{"formula": "NaSn₃As₃", "sg": "#26", "xc": "r²SCAN+rVV10", "magnetic moment [μB/formula unit]": 0.00}
{"formula": "RbInMo₂O₈", "sg": "#147", "xc": "r2SCAN", "net moment [μB/formula unit]": 0.00}